DD-r2SCANH with spin-orbit coupling gives AlCuTe2 (space group Pmc2_1) an excess of the least direct gap over the band gap by DD-r2SCANH of 0.00 eV.

DD-r2SCANH with spin-orbit coupling predicts that BaGeAs2O8 (space group C2/m) has an excess of the least direct gap over the band gap by DD-r2SCANH of 0.08 eV.

DD-r2SCANH with spin-orbit coupling gives ZnGeTeO6 (space group P312) an excess of the least direct gap over the band gap by DD-r2SCANH of 0.07 eV.

DD-r2SCANH with spin-orbit coupling predicts that Ga2AgLiS4 (space group I-4) has an excess of the least direct gap over the band gap by DD-r2SCANH of 0.00 eV.

DD-r2SCANH with spin-orbit coupling predicts that ZrMgO3 (space group R3c) has an excess of the least direct gap over the band gap by DD-r2SCANH of 0.00 eV.

DD-r2SCANH with spin-orbit coupling gives TiGa2O5 (space group Pnma) an excess of the least direct gap over the band gap by DD-r2SCANH of 0.00 eV.

DD-r2SCANH with spin-orbit coupling gives InScS3 (space group Cmc2_1) an excess of the least direct gap over the band gap by DD-r2SCANH of 0.09 eV.

DD-r2SCANH with spin-orbit coupling predicts that Hf3GeO8 (space group I-42m) has an excess of the least direct gap over the band gap by DD-r2SCANH of 0.15 eV.